r²SCAN with spin–orbit coupling predicts that Be(NH3)2Cl2 (space group #14) has a spin-orbit-induced spin splitting in the valence band of 0.00 meV, a VB spin-splitting coefficient α of 0.00 eV Å, a conduction band spin-splitting energy of 0.00 meV and a conduction-band spin-splitting constant α of 0.00 eV Å.